{"compound": "Zr2IrGa2", "space_group": "P4/mbm", "method": "r²SCAN", "energy above hull [meV/atom]": 36, "cohesive energy [eV/atom]": 5.65, "states at Fermi level [per eV per atom]": 0.54, "unenhanced Sommerfeld coefficient [mJ/(mol K²)]": 6.35, "density [g/cm³]": 9.76, "formation energy with spin-orbit coupling [eV/atom]": -0.814}
{"compound": "Mg4In3Ga3", "space_group": "I-43d", "method": "r²SCAN", "energy above hull [meV/atom]": 104, "cohesive energy [eV/atom]": 2.30, "states at Fermi level [per eV per atom]": 0.31, "unenhanced Sommerfeld coefficient [mJ/(mol K²)]": 7.3, "density [g/cm³]": 4.94}
{"compound": "Ca3CuSn3", "space_group": "C2/m", "method": "r²SCAN", "energy above hull [meV/atom]": 0.0, "cohesive energy [eV/atom]": 3.49, "states at Fermi level [per eV per atom]": 0.26, "unenhanced Sommerfeld coefficient [mJ/(mol K²)]": 4.20, "density [g/cm³]": 4.79, "formation energy with spin-orbit coupling [eV/atom]": -0.645}
{"compound": "Nb4FeC2", "space_group": "Cmcm", "method": "r²SCAN", "energy above hull [meV/atom]": 74, "cohesive energy [eV/atom]": 6.95, "states at Fermi level [per eV per atom]": 0.44, "unenhanced Sommerfeld coefficient [mJ/(mol K²)]": 7.28, "density [g/cm³]": 7.91}
{"compound": "YbPdH3", "space_group": "Pm-3m", "method": "r²SCAN", "energy above hull [meV/atom]": 12, "cohesive energy [eV/atom]": 3.19, "states at Fermi level [per eV per atom]": 0.26, "unenhanced Sommerfeld coefficient [mJ/(mol K²)]": 3.10, "density [g/cm³]": 9.32, "formation energy with spin-orbit coupling [eV/atom]": -0.558}
{"compound": "calcium iridate (CaIrO3)", "space_group": "R-3c", "method": "r²SCAN", "energy above hull [meV/atom]": 81, "cohesive energy [eV/atom]": 5.36, "states at Fermi level [per eV per atom]": 0.32, "unenhanced Sommerfeld coefficient [mJ/(mol K²)]": 3.70, "density [g/cm³]": 8.09, "formation energy with spin-orbit coupling [eV/atom]": -1.850}
{"compound": "Mg4PdSb", "space_group": "C2/c", "method": "r²SCAN", "energy above hull [meV/atom]": 95, "cohesive energy [eV/atom]": 2.64, "states at Fermi level [per eV per atom]": 0.27, "unenhanced Sommerfeld coefficient [mJ/(mol K²)]": 3.78, "density [g/cm³]": 4.02, "formation energy with spin-orbit coupling [eV/atom]": -0.392}
{"compound": "LaPd2Al3", "space_group": "Cmcm", "method": "r²SCAN", "energy above hull [meV/atom]": 36, "cohesive energy [eV/atom]": 4.66, "states at Fermi level [per eV per atom]": 0.44, "unenhanced Sommerfeld coefficient [mJ/(mol K²)]": 6.30, "density [g/cm³]": 6.30}
{"compound": "Pd14CuIn", "space_group": "Amm2", "method": "r²SCAN", "energy above hull [meV/atom]": 31, "cohesive energy [eV/atom]": 4.10, "states at Fermi level [per eV per atom]": 1.08, "unenhanced Sommerfeld coefficient [mJ/(mol K²)]": 40.8, "density [g/cm³]": 11.52}
{"compound": "Sc4Pd2Pt", "space_group": "R-3m", "method": "r²SCAN", "energy above hull [meV/atom]": 86, "cohesive energy [eV/atom]": 5.17, "states at Fermi level [per eV per atom]": 0.61, "unenhanced Sommerfeld coefficient [mJ/(mol K²)]": 10.01, "density [g/cm³]": 7.09, "formation energy with spin-orbit coupling [eV/atom]": -0.878}
{"compound": "Y3Fe7Ga2", "space_group": "R-3m", "method": "r²SCAN", "energy above hull [meV/atom]": 121, "cohesive energy [eV/atom]": 4.38, "states at Fermi level [per eV per atom]": 0.59, "unenhanced Sommerfeld coefficient [mJ/(mol K²)]": 16.6, "density [g/cm³]": 6.80}
{"compound": "Al5Se8", "space_group": "F-43m", "method": "r²SCAN", "energy above hull [meV/atom]": 84, "cohesive energy [eV/atom]": 3.82, "states at Fermi level [per eV per atom]": 0.61, "unenhanced Sommerfeld coefficient [mJ/(mol K²)]": 18.7, "density [g/cm³]": 4.47}